Calculations on monoclinic O6 Os1 Sr3 (P21/c, no. 14) with DFT (r2SCAN) yield a calculated minimum vertical gap between the valence and conduction bands of 0.24 eV.

Calculations on rhombohedral Ca2 I6 Si1 (R-3, no. 148) with hybrid DFT (HSE06) yield a calculated minimum vertical gap between the valence and conduction bands of 3.70 eV.